Calculated properties

| Formula | Space group | Theory | Spin moment of Ti [μB] |
|---|---|---|---|
| Pd2TiIn | Fm-3m | vdW-DF3-opt2 | 0.00 |